| Compound | Symmetry | Functional | Result |
|---|---|---|---|
| In3SiN | Cmcm | MACE-MPA-0 (machine-learned potential) | unit cell volume (20 atoms) 384.0 Å³ |
| beta-Ge3N4 | P63/m | PBEsol | unit cell volume (Z = 2) 173.0 Å³; volume per atom 12.36 Å³ |